Calculated properties

Formula & Symmetry & System & Theory & Remark & Midgap formation energy [eV] \\
\hline
Ag1 In1 Mg2 Te4 & #121 & Sn substitutional on In, optimal growth conditions for forming the defect & r2SCAN+rVV10 with HSE06 band edges & - & 0.66 \\
Ca2 O8 Pt3 & #166 & vacancy on the O sublattice, 6c site (0, 0, 0.1), in equilibrium with the host's decomposition products & r2SCAN with HSE06 band edges & further charges may be stable & 1.55 \\
MgZnTeSe & R3m & Li on Mg's site, in the growth that favours it most & r2SCAN+rVV10 with HSE06 band edges & - & -0.27 \\
diamond-cubic Ge & Fd-3m & Ba on Ge's site, in the growth that favours it most & r2SCAN with HSE06 band edges & further charges may be stable & 3.90 \\
Ba1 Sc2 Te4 & #62 & vacancy on the Sc sublattice, 4c site (0.06, 0.25, 0.39), most favorable growth conditions for this defect & r2SCAN+rVV10 with HSE06 band edges & further charges may be stable & 1.25 \\
In3AlAs4 & P-43m & As on Al's site, in the growth that favours it most & r2SCAN+rVV10 with HSE06 band edges & - & 1.26 \\
AgCuGa2Se4 & I-4 & Se vacancy, in the growth that favours it most & r2SCAN with HSE06 band edges & - & 1.55 \\
Ta2PdS6 & C2/m & S vacancy, site 4i at 0.34 0 0.46, in the growth that favours it most & r2SCAN+rVV10 with HSE06 band edges & further charges may be stable & 1.23 \\
As3 Ga4 P1 & #215 & As-on-Ga antisite defect, optimal growth conditions for forming the defect & r2SCAN with HSE06 band edges & further charges may be stable & 1.75 \\
CoAs2 & P21/c & P on As's site, site 4e at 0.16 0.13 0.83, in the growth that favours it most & r2SCAN with HSE06 band edges & - & 0.31 \\
Cd1 Mg1 Se1 Te1 & #160 & vacancy on the Cd sublattice, optimal growth conditions for forming the defect & r2SCAN+rVV10 with HSE06 band edges & further charges may be stable & 0.92 \\
BaSi4O9 & P-6c2 & Al on Si's site, site 2c at 1/3 2/3 0, in the growth that favours it most & r2SCAN with HSE06 band edges & further charges may be stable & -0.23 \\
Ba2 F10 Mg3 & #12 & vacancy on the F sublattice, Wyckoff 4i, x = 0.26, y = 0, z = 0.72, growth conditions giving the defect its lowest formation energy & r2SCAN with HSE06 band edges & - & -1.44 \\
orthorhombic perovskite BiInO$_{3}$ & #33 & O self-interstitial, optimal growth conditions for forming the defect & r2SCAN with HSE06 band edges & - & 1.26 \\
cubic Y$_{2}$O$_{3}$ & - & Y self-interstitial, optimal growth conditions for forming the defect & r2SCAN with HSE06 band edges & - & -0.14 \\
B1 Na1 S2 & #167 & S-on-B antisite defect, optimal growth conditions for forming the defect & r2SCAN with HSE06 band edges & - & 1.20 \\
alpha-PbO2-type SnO$_{2}$ & - & interstitial Li atom, optimal growth conditions for forming the defect & r2SCAN with HSE06 band edges & - & -1.27 \\
brannerite-type ZnV$_{2}$O$_{6}$ & - & vacancy on the Zn sublattice, optimal growth conditions for forming the defect & r2SCAN with HSE06 band edges & - & 2.15 \\
O3 Sc1 Y1 & #73 & vacancy on the O sublattice, 16f site at (0.12, 0.11, 0.16), most favorable growth conditions for the defect & r2SCAN with HSE06 band edges & further charges may be stable & -1.30 \\
Ba1 F4 Sn1 & #129 & interstitial H atom, optimal growth conditions for forming the defect & r2SCAN+rVV10 with HSE06 band edges & - & 1.28 \\
Ba2 Sb2 Zn1 & #72 & O substitutional on Sb, optimal growth conditions for forming the defect & r2SCAN+rVV10 with HSE06 band edges & further charges may be stable & 2.07 \\
Ba3Lu4O9 & R3 & Lu on Ba's site, site 3a at 0 0 0.16, in the growth that favours it most & r2SCAN with HSE06 band edges & further charges may be stable & -0.66 \\
anorthite (CaAl$_{2}$Si$_{2}$O$_{8}$) & #2 & vacancy on the O sublattice, Wyckoff 2i, x = 0.01, y = 0.07, z = 0.33, growth conditions giving the defect its lowest formation energy & r2SCAN with HSE06 band edges & further charges may be stable & 1.19 \\
BS2 & P21/c & Cl on S's site, site 4e at 0.24 0.03 0.27, in the growth that favours it most & r2SCAN+rVV10 with HSE06 band edges & - & 1.91 \\
Ba6SrZr(BO3)6 & R-3 & Si on B's site, in the growth that favours it most & r2SCAN with HSE06 band edges & further charges may be stable & 0.24 \\
Y4N2S3 & Pnnm & N vacancy, in the growth that favours it most & r2SCAN with HSE06 band edges & further charges may be stable & -0.80 \\
Cs1 Dy1 S4 & #125 & Cl substitutional on S, optimal growth conditions for forming the defect & r2SCAN+rVV10 with HSE06 band edges & - & 1.60 \\
θ-Al$_{2}$O$_{3}$ & - & interstitial H atom, optimal growth conditions for forming the defect & r2SCAN with HSE06 band edges & - & 1.54 \\
stibnite (Sb$_{2}$S$_{3}$) & - & vacancy on the S sublattice, 4c site (0.2, 0.25, 0.31), most favorable growth conditions for this defect & r2SCAN+rVV10 with HSE06 band edges & further charges may be stable & 0.70 \\
Li2 O7 W2 & #2 & N substitutional on O, Wyckoff 2i, x = 0.05, y = 0.11, z = 0.63, growth conditions giving the defect its lowest formation energy & r2SCAN with HSE06 band edges & - & 3.08 \\
maricite-type AgMgVO$_{4}$ & - & Li substitutional on Mg, atomic chemical potentials pinned by the products of host decomposition & r2SCAN with HSE06 band edges & further charges may be stable & -0.08 \\
O11 Se2 V2 & #15 & vacancy on the O sublattice, 8f position, fractional coordinates 0.15, 0.12, 0.91, with the compound's decomposition products as reservoirs & r2SCAN with HSE06 band edges & further charges may be stable & 0.78 \\